DFT results

In$_{3}$Fe$_{2}$Hf$_{3}$ [#189] by DFT (r2SCAN) -> magnon bandwidth 373 meV
SnNi$_{5}$Te$_{2}$ [#139] by DFT (r2SCAN) -> magnon bandwidth 243 meV